Computed values

According to r2SCAN meta-GGA, Fe<sub>4</sub>Co [R-3m, no. 166] has a reflection dip wavelength λ<sub>dip</sub> of 440 nm and a reflectance at the dip of 50 %.
At the r2SCAN meta-GGA level, YRuAl [Pnma] shows a reflection dip wavelength λ<sub>dip</sub> of 630 nm and a reflectance at the dip of 58 %.